DFT results

r²SCAN+rVV10 run on monoclinic GeSH2 (Cm, no. 8) finished: lattice constant a = 5.958 Å, b lattice parameter = 3.438 Å, cell length c = 7.779 Å